Simulation summary

Q: What does r2SCAN+rVV10 give for C6PtTh (space group P6/mmm, #191)?
A: The unit cell volume is 192.8 Å³ and the number of atoms in the cell is 16.

Q: What does MACE-MPA-0 (machine-learned potential) give for AsBaCaO6Y (space group F-43m, #216)?
A: The unit cell volume is 546.0 Å³, the number of atoms in the cell is 40 and the volume per atom is 13.65 Å³.

Q: What does HSE06 give for SiTe2 (space group I4/mcm)?
A: The unit cell volume is 310.5 Å³ and the number of formula units Z is 4.

Q: What does r2SCAN give for GaPdTb (space group Pnma, #62)?
A: The unit cell volume is 235.1 Å³ and the number of atoms in the cell is 12.

Task: estimate the SCAN+rVV10 result for Cu2P2Y (space group P-3m1, #164).
Answer: unit cell volume 82.73 Å³, number of formula units Z 1 and volume per atom 16.55 Å³

Task: estimate the PBEsol result for KAlF2Cl2 (space group P4/mmm).
Answer: unit cell volume (Z = 1) 108.8 Å³ and volume per atom 18.13 Å³

Q: What does SevenNet-l3i5 (machine-learned potential) give for HfNb2O8Zr (space group Pmm2, #25)?
A: The unit cell volume is 131.4 Å³ and the number of formula units Z is 1.

Q: What does rVV10 give for CSe2Ta2 (space group C2/m, #12)?
A: The unit cell volume (10 atoms) is 179.2 Å³ and the volume per atom is 17.92 Å³.

Q: What does AM05 give for TaCoNi2 (space group P4/mmm)?
A: The unit cell volume (Z = 1) is 46.82 Å³ and the volume per atom is 11.71 Å³.

Task: estimate the r2SCAN+rVV10 result for CaGdMg2 (space group Fm-3m).
Answer: unit cell volume (16 atoms) 468.0 Å³ and volume per atom 29.25 Å³

Task: estimate the MACE-MPA-0 (machine-learned potential) result for Mg6SeTe5 (space group Cmmm).
Answer: unit cell volume 621.0 Å³ and number of atoms in the cell 24

Q: What does r2SCAN+rVV10 give for BrCeSe (space group P21/c, #14)?
A: The unit cell volume is 377.6 Å³ and the number of formula units Z is 4.

Task: estimate the r2SCAN result for RbBaLaWO6 (space group F-43m).
Answer: unit cell volume 640.8 Å³ and number of formula units Z 4

Q: What does r2SCAN give for KAg3Au2 (space group Cmmm)?
A: The unit cell volume is 257.6 Å³ and the number of atoms in the cell is 12.

Task: estimate the PW91 result for HfKO6ScSn (space group Pm, #6).
Answer: unit cell volume 141.2 Å³, number of formula units Z 1 and volume per atom 14.12 Å³

Q: What does r2SCAN give for Al6O24Pb2Si6Sn (space group P-3, #147)?
A: The unit cell volume (Z = 1) is 536.6 Å³.